Simulation summary

| Compound | Symmetry | System | Theory | Remark | Result |
|---|---|---|---|---|---|
| (011) orthorhombic CsErSiS4 surface | #19 | terminated by S (out of 3 S), with a half layer of Er, S, Si, 2 S (out of 3 S) and Cs beneath, from the bulk band edges | hybrid DFT (HSE06) | 4f levels left out | conduction band minimum below the vacuum level 2.46 eV |
| Mg7Al22O40 | Cm | (001) surface | DFT (r2SCAN) | - | surface energy per unit area 2.19 J/m² |
| (111) cubic Cr3CoNiGeC surface | #216 | - | DFT (r2SCAN) | - | surface energy per unit area 2.14 J/m² |
| cubic TiBe | #221 | - | DFT (r2SCAN) | - | dimensionless electron–phonon coupling (EPC) strength λ 0.11; relative contribution of the three lowest phonon branches to λ 81 %; superconducting critical temperature Tc 0.00 K; anisotropic Tc 0.00 K; electronic heat capacity coefficient renormalised by electron-phonon coupling 1.3 mJ/(K² mol of formula units); spin-summed density of states at the Fermi energy 0.24 per eV per atom |
| orthorhombic Ag2AlO(BO3) | #33 | - | DFT (r2SCAN) | - | volume 13.2 Å^3/atom |
| CaSF | Cmce | - | DFT (r2SCAN) | without LO-TO splitting | ω_max(Γ) 510 cm⁻¹ |
| SrCaZr2O6 | P4/mmm | - | DFT (LDA) | doubtful: it includes the strain energy of another functional's geometry | E_form -3.67 eV/atom |
| Cs2Te3 | Cmc21 | As on Te's site, site 4a at 0 0.28 0.65 | DD-RSH-CAM | - | trap level Et − Ev (+/0) 0.17 eV; trap depth Ec − Et (+/0) 1.24 eV |
| Pb4CGe3 | P-4m2 | - | DFT (LDA) | doubtful: it includes the strain energy of another functional's geometry | E_form 0.68 eV/atom |
| monoclinic C6H14N4O2 | #15 | - | hybrid DFT (HSE06) | - | theoretical smallest direct gap 6.82 eV; bandgap calculated with spin–orbit coupling (SOC) 6.69 eV |
| monoclinic Ga5Al | #11 | - | DFT (r2SCAN) | - | interband ε2 at 0.5 eV 86; interband ε2 at 0.75 eV 51; interband ε2 at 1 eV 62; interband ε2 at 1.25 eV 53; interband ε2 at 1.5 eV 44; interband ε2 at 2 eV 49 |
| monoclinic SrAgBiS3 | #11 | - | r2SCAN+rVV10 and r2SCAN | - | averaged LO-phonon energy ELO 28 meV |
| tetragonal CaYPd5Ge2 | #123 | aluminum replacing germanium, on 1 of 8 sublattice sites | r2SCAN+SOC | - | density of states within about 0.4 eV of the Fermi energy 0.461 states/eV per atom |
| monoclinic La8Sb3As2S3 | #12 | uniaxially strained by -1% along [001] | DFT (r2SCAN) | - | volume 30.3 Å^3/atom |
| PuFePH | P4/nmm | - | DFT (r2SCAN) | - | energy above the convex hull 0.0 meV atom⁻¹; cohesion energy 4.22 eV/atom; DFT+SOC formation energy -0.811 eV/atom |
| SrMgUO5 | C2/c | - | DFT (r2SCAN) | - | electron effective mass along c 46 m_0 |
| trigonal KTlTiF6 | #149 | - | DFT (r2SCAN) | - | K-site Vzz 2.57 ×10²¹ V/m²; K-site field-gradient asymmetry parameter 0.00; magnitude of CQ(K) 3.74 MHz; highest NQR transition frequency for K 1.87 MHz; Tl-site Vzz 1.95 ×10²¹ V/m²; Tl-site field-gradient asymmetry parameter 0.00 |
| orthorhombic Ba2Au5Ga5 | #38 | - | DFT (r2SCAN) | - | Ba 5d projected DOS at the Fermi level (states/eV per Ba atom) 0.43; Au 5d projected DOS at the Fermi level (states/eV per Au atom) 0.057; Ga 4s projected DOS at the Fermi level (states/eV per Ga atom) 0.051; Ga 4p projected DOS at the Fermi level (states/eV per Ga atom) 0.24 |
| rhombohedral Rh3Te2 | #155 | - | PET-OMat-S (machine-learned potential) | - | C44 26.87 GPa; Poisson's ratio (Voigt–Reuss–Hill average) 0.379; longitudinal sound velocity vl (polycrystalline) 3.947 km s⁻¹; polycrystalline transverse sound velocity 1.741 km s⁻¹; Debye characteristic temperature from elastic data 213.8 K |
| (110) cubic SrLa2O4 surface | #227 | terminated by a half layer of La, with O beneath, from the bulk band edges | hybrid DFT (HSE06) | - | surface ionization potential 4.78 eV |
| trigonal KTmSnCl6 | #149 | - | r2SCAN+rVV10 | - | volume 30.9 Å^3/atom |
| Lu on BAs(001) | - | - | DFT (r2SCAN) | - | interfacial energy -1.83 J/m² |
| chalcopyrite CdSiSb2 | - | vanadium replacing silicon, on 1 of 8 sublattice sites | DFT (r2SCAN) | doubtful: the moment doesn't fit the electron count, so bands are partly filled on this k-mesh | total spin magnetic moment of the cell 1.25 μ_B; largest atomic spin magnetic moment 1.889 μ_B |
| triclinic Co2Ni3Pt5Cu6 | #1 | P1 ordering, 62% unlike pairs | BEEF-vdW | doubtful: it includes the strain energy of another functional's geometry | E_form -0.01 eV/atom |